According to r2SCAN+rVV10, C14H11N3S2 [P-1, No. 2] has a bulk modulus of 15 GPa.